{"formula": "Mn3FeV2F12", "sg": "P2", "case": "transition: Curie", "xc": "r²SCAN+U fit to orders, Monte Carlo", "Curie temperature from exchange parameters fitted to energies of magnetic configurations [K]": 35}